First-principles data

| compound | symmetry | theory | result |
|---|---|---|---|
| ScCo2Sn | Fm-3m | DFT (r2SCAN) | unit cell volume (Z = 4) 240.5 Å³ |
| GaK4Br7 | No. 5 | r2SCAN+rVV10 | unit cell volume (Z = 2) 839.8 Å³; volume per atom 34.99 Å³ |